Formula  Symmetry  Theory  Result
BaCaHgAs2  C2/m  r²SCAN+rVV10  cell volume 649.4 Å³; number of atoms in the cell 20
cubic SnCs2I6  Fm-3m, No. 225  optB88-vdW  cell volume 1627 Å³; number of atoms in the cell 36; volume per atom 45.20 Å³